Calculated properties

We ran HSE06 + SOC on holes in In7GaO12 [C2/c] (remark: The holes are so heavy that they may hop rather than move in bands, which the calculation assumes) and found that its thermoelectric power at 900 K and a carrier density of 1e+18 cm⁻³ is 877 μV K⁻¹, its thermoelectric power at 900 K and a carrier density of 1e+19 cm⁻³ is 679 μV K⁻¹, its thermoelectric power at 900 K and a carrier density of 1e+20 cm⁻³ is 481 μV K⁻¹ and its thermoelectric power at 900 K and a carrier density of 1e+21 cm⁻³ is 282 μV K⁻¹. We ran HSE06 + SOC on monoclinic Zn2Ge2AsP3 [#5] and found that its intrinsic σ/τ at 900 K is 0.00019 ×10¹⁸ per Ω m s. We ran r²SCAN on orthorhombic SrCaAu4 [#71] and found that its reflectivity for light of wavelength 450 nm is 45 %, its reflectivity for light of wavelength 550 nm is 50 %, its reflectivity for light of wavelength 633 nm is 45 % and its reflectivity for light of wavelength 650 nm is 44 %. When trigonal Nb3SBr6Cl [#156] is calculated with HSE, the computed minimum direct band gap is 1.61 eV. We ran r²SCAN on LiAuAl2S4 [I-4] and found that its electron band mass is 0.27 mₑ. When orthorhombic Y2RhIrSi2 [#26] is calculated with r²SCAN, the mean Y Bader volume is 14.4 Å³, the mean Rh Bader volume is 21.5 Å³, the mean Ir Bader volume is 24.5 Å³ and the mean Si Bader volume is 16.4 Å³. We ran PET-OMat-S (machine-learned potential) on tetragonal MoCo2Ga [#139] and found that its K_0 is 206 GPa. When C-site Al (Al_C) in 24R-carborundum (site 3a at 0 0 0.24) is calculated with r2SCAN with HSE06 band edges (remark: further charges may be stable), the acceptor level (0/−) above E_v is 2.25 eV and the acceptor level (0/−) below E_c is 0.36 eV. In the lab, SiC (4H, P63mc) shows a defect level above the valence band of 0.23 eV (for Al, acceptor). In the lab, SiC (phase not stated, 4-layer polytype) shows a defect level above the valence band of 190 meV (for Al, acceptor, shallowest reported value, approximate, polytype not restated (4H discussed)).